InCu5Sn2 (space group Amm2)
functional: GGA-PBEsol
lowest zone-centre optic mode frequency (negative when imaginary): 56.03 cm^-1

BaCu3O4 (space group Cmmm)
functional: r²SCAN
lowest zone-centre optic mode frequency (negative when imaginary): 110.6 cm^-1

moissanite-6H (SiC)
functional: GGA-PBEsol
lowest zone-centre optic mode frequency (negative when imaginary): 139.7 cm^-1
average lattice thermal conductivity at 300 K: 351.7 W m-1 K-1
in-plane (⊥ c) lattice thermal conductivity at 300 K: 399.0 W m-1 K-1
lattice thermal conductivity in the c direction at 300 K: 257.0 W m-1 K-1
average lattice thermal conductivity of the isotopically pure crystal at 300 K: 396.7 W m-1 K-1
measured: thermal conductivity 4.9 W/(cm K), or 490 W/(m K) (6H, 300 K), thermal conductivity 490 W/(m K) (6H, single crystal, in the basal plane, 300 K, high purity), thermal conductivity 273 W/(m K) (6H, single crystal, along c, 300 K, semi-insulating)

TiAu2Ga (space group Fm-3m)
functional: GGA-PBEsol
lowest zone-centre optic mode frequency (negative when imaginary): 87.07 cm^-1

cubic ZrO2 (space group Fm-3m)
functional: r²SCAN
lowest zone-centre optic mode frequency (negative when imaginary): 243.2 cm^-1
mean electronic dielectric constant ε_∞: 5.316
n_∞ (orientational average): 2.306
optical birefringence (extraordinary minus ordinary): 0.000
measured: electronic permittivity 4.8 (cubic), refractive index 2.15 (cubic, single crystal, at 589 nm); ZrO2 (phase not stated): size of the birefringence 0.07

KAg3ZrSe4 (space group P-43m), +0.8% uniaxial deformation along [110]
functional: HISS
lowest zone-centre optic mode frequency (negative when imaginary): 39.39 cm^-1

Rb2TeCl4I2 (space group I4/mmm), under 4.5 GPa pressure
functional: r²SCAN
lowest zone-centre optic mode frequency (negative when imaginary): -49.15 cm^-1
mean electronic dielectric constant ε_∞: 4.655
n_∞ (orientational average): 2.158
optical birefringence (extraordinary minus ordinary): 0.365

CNH6F (space group R3m), +1% biaxial strain in the (0001) plane
functional: r2SCAN+D3(BJ)
lowest zone-centre optic mode frequency (negative when imaginary): 121.8 cm^-1

hexagonal WC (space group P-6m2), +2.4% uniaxial deformation along [0001]
functional: HSE12+SOC
lowest zone-centre optic mode frequency (negative when imaginary): 531.5 cm^-1

CaMgVI6 (space group P312), (0001) in-plane biaxial strain of +2%
functional: rVV10
lowest zone-centre optic mode frequency (negative when imaginary): 41.72 cm^-1

ZrPd2In (space group Fm-3m)
functional: HSE
lowest zone-centre optic mode frequency (negative when imaginary): 71.78 cm^-1

Ca2Co2BSi (space group Immm), (100) in-plane biaxial strain of -1%
functional: GGA-PBEsol
lowest zone-centre optic mode frequency (negative when imaginary): 95.09 cm^-1

D022 NbPd3, (110) in-plane biaxial strain of -1%
functional: r²SCAN
lowest zone-centre optic mode frequency (negative when imaginary): 147.5 cm^-1

ZrAgAu4 (space group F-43m)
functional: r²SCAN
lowest zone-centre optic mode frequency (negative when imaginary): -43.32 cm^-1

Rh3Ga (space group P63/mmc)
functional: GGA-PBEsol
lowest zone-centre optic mode frequency (negative when imaginary): -41.99 cm^-1

NaBaAlH6 (space group F-43m)
functional: PET-OMAD-S+D3(BJ) (machine-learned potential)
lowest zone-centre optic mode frequency (negative when imaginary): 109.1 cm^-1

Mg2SiO4 (space group P-3m1), +1.2% uniaxial deformation along [1-100]
functional: r²SCAN
lowest zone-centre optic mode frequency (negative when imaginary): 155.1 cm^-1
mean electronic dielectric constant ε_∞: 2.708
n_∞ (orientational average): 1.645
measured: unstrained Mg2SiO4 (olivine): refractive index 1.651 (at 589 nm, mean index)

ordered Cd0.2Hg0.2Zn0.6S0.6Te0.4 (space group Cm)
functional: MACE-MPA-0+D3(BJ) (machine-learned potential)
lowest zone-centre optic mode frequency (negative when imaginary): 29.30 cm^-1

KCuS (space group P63/mmc)
functional: GGA-PBEsol
lowest zone-centre optic mode frequency (negative when imaginary): 68.12 cm^-1

ordered Cs2PtSTe0.5Se0.5 (space group Cm)
functional: r²SCAN
lowest zone-centre optic mode frequency (negative when imaginary): 35.08 cm^-1
mean electronic dielectric constant ε_∞: 5.545
n_∞ (orientational average): 2.355

Ba3As2O8 (space group R-3m)
functional: r²SCAN
lowest zone-centre optic mode frequency (negative when imaginary): 49.62 cm^-1
mean electronic dielectric constant ε_∞: 3.288
n_∞ (orientational average): 1.813
optical birefringence (extraordinary minus ordinary): 0.017

AlBiSe (space group P21/m), -2.4% uniaxial deformation along [010]
functional: DFT-LDA
lowest zone-centre optic mode frequency (negative when imaginary): 47.34 cm^-1

NaAgTe (space group P4/nmm)
functional: GGA-PBEsol
lowest zone-centre optic mode frequency (negative when imaginary): 31.16 cm^-1

NbVAu2 (space group P4/mmm), (110) in-plane biaxial strain of -0.75%
functional: GGA-PBEsol
lowest zone-centre optic mode frequency (negative when imaginary): 86.55 cm^-1